Computed values

* Ca4Cl3FAt4 (I-42m): HSE06+D3 cell volume (24 atoms) 741.3 Å³, volume per atom 30.89 Å³
* Mg2LaTaSe6 (R-3): GAM cell volume (hexagonal axes) 817.3 Å³, number of atoms in the cell 30, volume per atom 27.24 Å³
* VCr2 (Fd-3m): DFT-PBEsol cell volume 291.1 Å³, number of atoms in the cell 24
* RhSn2 (Cmce): DFT-r2SCAN cell volume 492.7 Å³, number of formula units Z 8
* WAs4 (C2/c): DFT-r2SCAN cell volume 396.6 Å³, number of formula units Z 4
* PbSnSe3 (P4/mbm): AM05 cell volume 281.6 Å³, number of formula units Z 2, volume per atom 28.16 Å³
* Hf3Fe2Au (P4/mmm): DFT-r2SCAN cell volume (6 atoms) 102.4 Å³, volume per atom 17.06 Å³
* CdNiF4 (Cmmm): PET-OMat-S (machine-learned potential) cell volume 164.8 Å³, number of atoms in the cell 12
* Sn4SSeTe2 (Cmmm): DFT-r2SCAN cell volume 469.4 Å³, number of atoms in the cell 16, volume per atom 29.34 Å³
* β-LiPb (Pm-3m): PET-OMAD-S (machine-learned potential) cell volume (Z = 1) 43.20 Å³, volume per atom 21.60 Å³
* YCuZrS4 (Imma): DFT-r2SCAN cell volume (28 atoms) 608.4 Å³
* ZrPt7Ge2 (I4/mmm): DFT-r2SCAN cell volume (Z = 2) 329.0 Å³
* TaSiC2 (P63mc): MACE-MPA-0 (machine-learned potential) cell volume (8 atoms) 99.73 Å³, volume per atom 12.47 Å³
* rock-salt ScN (Fm-3m): DFT-PBEsol cell volume (Z = 4) 88.99 Å³
* HgPd2F6 (Pmn21): DFT-r2SCAN cell volume 269.5 Å³, number of atoms in the cell 18
* alpha-disodium disulfide: DFT-HSE06 cell volume (12 atoms) 271.0 Å³, volume per atom 22.58 Å³
* Zr2SeS (Pc): r²SCAN+SOC cell volume 152.3 Å³, number of atoms in the cell 8, volume per atom 19.04 Å³
* BiVP2Br2 (P-6m2): PBE+D3(BJ) cell volume (6 atoms) 142.5 Å³
* K2PbCd2Te4 (C2/m): SevenNet-l3i5 (machine-learned potential) cell volume (Z = 2) 670.3 Å³
* YAl3O6 (Pm): DFT-PBE cell volume (10 atoms) 112.3 Å³
* SmInS3 (P21/m): HSE06+D3 cell volume 429.6 Å³, number of formula units Z 4
* dipalladium silicide (Pd2Si) (Fm-3m): DFT-r2SCAN cell volume (Z = 4) 183.8 Å³
* Ru8FePt7Bi8 (Fm-3m): DFT-PBE cell volume (Z = 4) 1873 Å³
* Fr2LuAgI5Br (I4mm): DFT-PBEsol cell volume (Z = 2) 798.8 Å³